- Ge₂InTaO₆ (P4/mmm): r2SCAN+rVV10 unit-cell volume (10 atoms) 131.0 Å³
- SnS2 (Fd-3m): r2SCANh unit-cell volume (Z = 16) 1129 Å³
- Cr₂SnTe₅ (P3m1): r2SCAN+rVV10 unit-cell volume 223.4 Å³, number of atoms in the cell 8, volume per atom 27.93 Å³
- CsNaO (P4/nmm): HSE unit-cell volume 134.5 Å³, number of formula units Z 2
- CuIn3 (Pm-3m): GGA-PBEsol unit-cell volume 84.00 Å³, number of atoms in the cell 4
- MgGa₂S₄ (P3̄m1): r2SCAN+rVV10 unit-cell volume 144.5 Å³, number of atoms in the cell 7
- HfZr2Ti2N5 (R-3m): vdW-DF-cx unit-cell volume (hexagonal axes, 30 atoms) 326.6 Å³
- KNb8O14 (Pbam): r²SCAN unit-cell volume 568.1 Å³, number of atoms in the cell 46
- Sc3RuIn3Ge2 (P-62m): r²SCAN unit-cell volume 179.9 Å³, number of formula units Z 1
- MnNbO4 (Cmmm): GGA-PBEsol (remark: not the ground state) unit-cell volume 133.2 Å³, number of formula units Z 2
- YRhO₃ (Pnma): r²SCAN unit-cell volume (Z = 4) 228.0 Å³
- Cu₂HgSiS₄ (I4̄2m): GGA-PBEsol unit-cell volume 301.0 Å³, number of formula units Z 2
- Li₄Ni₂Si₃O₁₀ (C2/c): r2SCAN+U unit-cell volume (Z = 4) 804.8 Å³, volume per atom 10.59 Å³
- La₂Cu₂ZnCd (P3̄m1): GGA-PBEsol unit-cell volume (12 atoms) 258.3 Å³, volume per atom 21.52 Å³
- RbV₁₈S₄ (P4/mmm): r²SCAN unit-cell volume (Z = 1) 356.0 Å³, volume per atom 15.48 Å³
- PbZnSTe (I4̄m2): r²SCAN unit-cell volume (Z = 4) 419.1 Å³
- Ta₂Rh₅Ga (Pbam): r²SCAN unit-cell volume 232.6 Å³, number of atoms in the cell 16
- AuGe₂ (Fm3̄m): PW91+SOC unit-cell volume 251.8 Å³, number of formula units Z 4
- HfMn₃ (P3m1): r²SCAN unit-cell volume 186.7 Å³, number of formula units Z 3
- Hg₄Te₃Se (P4̄3m): GGA-PBEsol unit-cell volume 265.4 Å³, number of formula units Z 1
- MgCdS₂ (P3m1): HSE unit-cell volume 96.36 Å³, number of atoms in the cell 4, volume per atom 24.09 Å³
- Cr₂InCl₆ (P3̄1m): GGA-PBEsol unit-cell volume (Z = 1) 228.8 Å³
- Nb₂MnCo₃ (P6₃/mmc): r²SCAN unit-cell volume (Z = 2) 158.4 Å³
- BAlNSb (Pmc21): GGA-PBE unit-cell volume 147.9 Å³, number of atoms in the cell 8
- Y6OsCd2 (Immm): r²SCAN unit-cell volume 1008 Å³, number of atoms in the cell 36, volume per atom 28.00 Å³
- MnP-type RuP: r²SCAN unit-cell volume (Z = 4) 107.8 Å³
- CeY2In3 (P4/mmm): r²SCAN (remark: doubtful) unit-cell volume 163.1 Å³, number of formula units Z 1
- BeCN2 (Cc): rev-vdW-DF2 unit-cell volume (16 atoms) 145.8 Å³
- Hf₃GeO₈ (P2/m): MACE-MPA-0 (machine-learned potential) unit-cell volume 143.5 Å³, number of formula units Z 1, volume per atom 11.96 Å³
- KAgReCl₆ (P312): GGA-PBEsol unit-cell volume (9 atoms) 251.0 Å³, volume per atom 27.88 Å³
- Pt3Au2 (R-3m): EAM (force field) unit-cell volume (hexagonal axes) 250.1 Å³, number of formula units Z 3
- GaN (I432): r²SCAN unit-cell volume 831.8 Å³, number of formula units Z 24, volume per atom 17.33 Å³